We ran vdW-DF-C09 on NaPF₆ (Fm-3m) (+4.5% biaxial strain in the (001) plane) and found that its ΔE vs. the undeformed cell is 13.90 meV atom⁻¹ and its average in-plane stress (σxx + σyy)/2 (tensile > 0) is 2.940 GPa.
We ran DFT-PBE on Zn2STe (R3m) (+2.25% biaxial strain in the (0001) plane, other dimensions held) and found that its ΔE vs. the undeformed cell is 10.11 meV atom⁻¹ and its average in-plane stress (σxx + σyy)/2 (tensile > 0) is 2.738 GPa.
When Zr₂GeSiO₈ (I-4) (-2.4% uniaxial strain along [001]) is calculated with DFT-PBEsol, the ΔE vs. the undeformed cell is 5.319 meV atom⁻¹ and the σ_uniaxial (tensile > 0) is -6.854 GPa.
We ran revPBE on 2H-SiC (+2.4% uniaxial strain along [0001], other dimensions held) and found that its ΔE vs. the undeformed cell is 9.516 meV atom⁻¹ and its σ_uniaxial (tensile > 0) is 11.74 GPa.
When K₃Cl₂Br (I4/mmm) (+3% uniaxial strain along [110], other dimensions held) is calculated with PET-OMAD-S (machine-learned potential), the ΔE vs. the undeformed cell is 3.074 meV atom⁻¹ and the σ_uniaxial (tensile > 0) is 0.949 GPa.
When Ag₃Cd (P6₃/mmc) (+2% uniaxial strain along [11-20]) is calculated with PET-OMat-S (machine-learned potential), the ΔE vs. the undeformed cell is 1.098 meV atom⁻¹ and the σ_uniaxial (tensile > 0) is 0.865 GPa.
We ran GFN1-xTB (tight binding) on zinc-blende AlAs (F-43m) (-2.4% uniaxial strain along [110]) and found that its ΔE vs. the undeformed cell is 3.253 meV atom⁻¹ and its σ_uniaxial (tensile > 0) is -2.035 GPa.
We ran SevenNet-l3i5 (machine-learned potential) on ZrPtGe (F-43m) (-1% uniaxial strain along [110]) and found that its ΔE vs. the undeformed cell is 0.627 meV atom⁻¹ and its σ_uniaxial (tensile > 0) is -0.992 GPa.
When zincblende InP (-1.5% uniaxial strain along [111], other dimensions held) is calculated with Vashishta (force field), the ΔE vs. the undeformed cell is 2.188 meV atom⁻¹ and the σ_uniaxial (tensile > 0) is -1.857 GPa.
We ran MACE-MPA-0 (machine-learned potential) on orthorhombic OsB2 (Pmmn) (+2.4% biaxial strain in the (010) plane, other dimensions held) and found that its ΔE vs. the undeformed cell is 22.41 meV atom⁻¹ and its average in-plane stress (σxx + σyy)/2 (tensile > 0) is 15.44 GPa.
We ran DFT-PBEsol on K2NiF4-type Ba₂SnO₄ (+1.6% uniaxial strain along [001]) and found that its ΔE vs. the undeformed cell is 1.891 meV atom⁻¹ and its σ_uniaxial (tensile > 0) is 2.414 GPa.
When B₂NP (P-4m2) (+1% uniaxial strain along [001]) is calculated with DFT-r2SCAN, the ΔE vs. the undeformed cell is 1.221 meV atom⁻¹ and the σ_uniaxial (tensile > 0) is 4.787 GPa.